{"formula": "YF3(111) on SnO2(100)", "xc": "r²SCAN+rVV10 with HSE06 band edges", "valence offset (film less substrate) [eV]": -1.78, "conduction offset (film less substrate) [eV]": 5.68}
{"formula": "Ar(110) on c-BN(110)", "xc": "r²SCAN+rVV10 with HSE06 band edges", "valence offset (film less substrate) [eV]": -3.21, "conduction offset (film less substrate) [eV]": 1.41}
{"formula": "InP(110) on CuBr(110)", "xc": "r²SCAN+rVV10 with dielectric-dependent hybrid r²SCAN band edges", "remark": "not checked against measurements", "valence offset (film less substrate) [eV]": 0.42, "conduction offset (film less substrate) [eV]": -0.72}
{"formula": "Rb2O(111) on RbF(100)", "xc": "r²SCAN+rVV10 with HSE06 band edges", "valence offset (film less substrate) [eV]": 4.77, "conduction offset (film less substrate) [eV]": -0.230}